Simulation summary

1. Na3DyCl6 (P21/c), interstitial Na, in the growth that favours it most: r2SCAN+rVV10 with HSE06 band edges (remark: further charges may be stable) defect formation energy of the +1 charge state for EF at the valence band edge -3.89 eV, defect formation energy of the 0 charge state for EF at the valence band edge 1.60 eV
2. NbTe3O9 (Cc): HSE06 calculated minimum vertical gap between the valence and conduction bands 1.43 eV, calculated Eg (with SOC) 1.43 eV
3. Cs4Cd2SnSi (Amm2): PET-OMat-S (machine-learned potential) volume 45.4 Å3/atom
4. Mg14InSn intermetallic (P4/mmm, tetragonal): r2SCAN incompressibility 43 GPa
5. RbMg4Bi3 intermetallic (P4/mmm, tetragonal): PET-OMat-S (machine-learned potential) lowest zone-centre optic mode frequency (negative when imaginary) 37.83 cm^-1, directionally averaged lattice thermal conductivity κL at 300 K 0.754 W m⁻¹ K⁻¹, basal-plane (⊥ c) lattice thermal conductivity at T = 300 K 1.010 W m⁻¹ K⁻¹, c-axis component of the lattice thermal conductivity tensor at 300 K 0.242 W m⁻¹ K⁻¹, isotopically pure lattice thermal conductivity κ_pure at 300 K, averaged over x, y and z 0.770 W m⁻¹ K⁻¹
6. La2Y3Co intermetallic (P-1, triclinic): r2SCAN ΔHf 0.04 eV per atom
7. CaAlGa2 intermetallic (Cmcm, orthorhombic): SevenNet-0 (machine-learned potential) (remark: doubtful: the cell is unstable against strain in DFT) incompressibility 49 GPa
8. rubidium nickel uranium sulfide RbNiUS4 (P21/m, monoclinic): r2SCAN minimum nickel–sulfur bond distance d_min 2.17 angstrom, minimum uranium–sulfur bond distance d_min 2.59 angstrom, minimum rubidium–sulfur bond distance d_min 3.29 angstrom